DFT results

intermetallic BaMgPd in Cmcm | r2SCAN+rVV10 | formation enthalpy -0.43 eV atom⁻¹
PbBi6O12 in P-1, (120) surface | DFT (r2SCAN) | E_surf 0.46 J m-2
CsBF4 in Pnma | DFT (r2SCAN) | B/G 2.53 | longitudinal elastic wave velocity (vl) 2.70 km s⁻¹ | transverse elastic wave velocity vt 1.37 km s⁻¹ | mean sound velocity vm 1.54 km s⁻¹ | Debye temperature (ΘD) 176 K | amorphous limit of the lattice thermal conductivity 0.45 W m⁻¹ K⁻¹
aluminum gallium telluride AlGaTe3 in Imm2, 1/1 SL | SOGGA | formation enthalpy -0.25 eV atom⁻¹
intermetallic ThIrGa in P-62m | DFT (r2SCAN) | bulk modulus B0 141 GPa
barium bismuth fluoride Ba5Bi3F in I4/mcm | r2SCAN and r2SCAN+rVV10 | static relative permittivity 24.1
SrP2O6 in P21 | DFT (r2SCAN) | nearest-neighbour P–O distance 1.49 Å | nearest-neighbour Sr–O distance 2.50 Å
AgCuAsO4 in I-4, +4.5% shear strain between [100] and [001] | rev-vdW-DF2 | magnetic moment 0.14 Bohr magnetons per atom
AgInTeS in Cc, substitutional Mn on the In site | r2SCAN+rVV10 with HSE06 band edges (remark: further charges may be stable) | N_unpaired (q = 0) 4 | N_unpaired (q = -1) 5
La6N2Se3S in C2/m | DFT (r2SCAN) | worst-axis resistivity scaling figure of merit ρ0 × λ 43.5 ×10⁻¹⁶ Ω m²
cesium lanthanum cadmium oxide CsLaCdO3 in P21/m | r2SCAN shifted to the HSE06 gap | direct absorption onset at α = 1 μm⁻¹ 3.78 eV | calculated absorption edge offset above Eg 0.21 eV | direct absorption onset at α = 10 μm⁻¹ 4.38 eV | direct optical absorption coefficient α at λ = 589 nm 0.00 per μm | ideal solar conversion efficiency of a 0.5 micron thick PV cell without phonon-assisted absorption 0.5 %
Ba2Sn3O8 in C2/m, at 600 K | DFT (r2SCAN) | median phonon MFP for thermal transport 28 nm | median group velocity of heat-carrying phonons 2.6 km s⁻¹ | median lifetime of heat-carrying phonons 9.3 ps
barium magnesium titanium nitride BaMg3TiN4 in Cm, Mg antisite on the Ti site, optimal growth conditions for forming the defect | r2SCAN with HSE06 band edges (remark: further charges may be stable) | defect formation energy E^f for a mid-gap Fermi level 0.72 eV
intermetallic Hf6CrGa2 in P-62m | DFT (r2SCAN) | magnetic moment 0.00 Bohr magnetons per atom
Fm-3m Pt(111) on Imm2 SrSi6N8(100) | r2SCAN+rVV10 | shortest interatomic distance across the interface 2.04 Å | dipole potential step across the interface 0.344 eV
intermetallic Ag3CuIn(100) surface in Pnma, film 3.5 angstroms in thickness | DFT (LDA) (remark: doubtful: it includes the strain energy of another functional's geometry) | E_surf 1.25 J m-2